{"compound": "junction between InP and InxAl1−xAs (x = 0.75), strained to InAs0.625P0.375 (110)", "method": "HSE06 + SOC", "Ec(In0.75Al0.25As) - Ec(InP) [eV]": -0.032, "Ev(InP) - Ev(In0.75Al0.25As) [eV]": -0.246, "calculated energy gap of InP [eV]": 1.062, "calculated energy gap of In0.75Al0.25As [eV]": 0.783}
{"compound": "junction between AlxGa1−xSb (x = 0.6875) and AlxGa1−xSb (x = 0.5625), strained to Al0.25Ga0.75Sb (001)", "method": "HSE06 + SOC", "Ec(Al0.5625Ga0.4375Sb) - Ec(Al0.6875Ga0.3125Sb) [eV]": -0.068, "Ev(Al0.6875Ga0.3125Sb) - Ev(Al0.5625Ga0.4375Sb) [eV]": -0.054, "calculated energy gap of Al0.6875Ga0.3125Sb [eV]": 1.358, "calculated energy gap of Al0.5625Ga0.4375Sb [eV]": 1.236}
{"compound": "junction between MgSe1−xTex (x = 0.25) and HgxMg1−xSe (x = 0.5625), strained to CdS0.4375Se0.5625 (001)", "method": "HSE06 + SOC", "Ec(Hg0.5625Mg0.4375Se) - Ec(MgSe0.75Te0.25) [eV]": -1.511, "Ev(MgSe0.75Te0.25) - Ev(Hg0.5625Mg0.4375Se) [eV]": -0.260, "calculated energy gap of MgSe0.75Te0.25 [eV]": 2.922, "calculated energy gap of Hg0.5625Mg0.4375Se [eV]": 1.151}
{"compound": "junction between Si1−xGex (x = 0.84375) and Si1−xGex (x = 0.0625), strained to Si0.90625Sn0.09375 (001)", "method": "HSE06 + SOC", "Ec(Si0.9375Ge0.0625) - Ec(Si0.15625Ge0.84375) [eV]": -0.563, "Ev(Si0.15625Ge0.84375) - Ev(Si0.9375Ge0.0625) [eV]": 0.609, "calculated energy gap of Si0.15625Ge0.84375 [eV]": 0.781, "calculated energy gap of Si0.9375Ge0.0625 [eV]": 0.828}